Co2Ge5Li3Ni3ScTi4 (P1) was studied in Boltzmann transport with scattering in proportion to the density of states (r2SCAN's bands fitted to HSE06's, with spin-orbit coupling), where its thermopower at 600 K for electron doping of 10²¹ cm⁻³ in the DOS scattering model equals -71 uV/K and its thermoelectric power for 10²¹ holes/cm³ at 600 K assuming a relaxation time inversely proportional to the density of states equals 105 uV/K.